First-principles data

PBEsol predicts that InAl3As2Sb2 in R3m, No. 160 (constrained to the InAl3P2Sb2 lattice) (remark: without LO-TO splitting) has a top zone-centre optical mode of 376 1/cm.

r2SCAN+rVV10 predicts that Au2InGaTe4 in I-4 has a R(450 nm) of 33 %, a R(550 nm) of 32 %, a R(633 nm) of 36 % and a R(650 nm) of 38 %.

HSEsol gives a neutral sulfur-site vacancy in AgIn3As2S2 in P-4m2, No. 115 (32 atoms per supercell) a calculated largest spacing between adjacent energy levels near the Fermi level of 0.597 eV and a calculated HOMO-LUMO gap of 0.597 eV.

PBEsol gives MnNi5 in P-62m, No. 189 (-2.25% biaxial strain parallel to (0001)) a cell length a of 4.187 Å, a c lattice constant of 4.079 Å, a crystal density of 9.340 g/cc, a mean nearest-neighbor separation of 2.408 Å, a d_min(Ni–first shell) of 2.398 Å and a largest Ni–ligand distance in the first coordination shell of 2.485 Å.

r2SCAN+rVV10 predicts that Ag (110) (Fm-3m) deposited on MgGeAs2 (110) (I-42d) has a shortest interfacial contact distance of 2.56 Å and an interfacial dipole energy of -0.52 eV.

r²SCAN gives Cs2Pd3Se4 in Fmmm, No. 69 a magnetic moment per atom of 0.00 μB/atom.

HSE06 predicts that germanium carbide in P3m1, No. 156 (2 GPa) has a dilatation ΔV/V of -0.993 %.

r²SCAN gives Hf2Nb3Si4 in P21/c a stiffness matrix element C44 of 112 GPa, a stiffness matrix element C55 of 109 GPa, a stiffness matrix element C66 of 135 GPa, a stiffness matrix element C15 of 5.6 GPa, a stiffness matrix element C25 of 0.0 GPa and a stiffness matrix element C35 of -2.9 GPa.